When YGaSnSi (space group No. 123) is calculated with SevenNet-l3i5 (machine-learned potential), the K$_0$ is 56 GPa.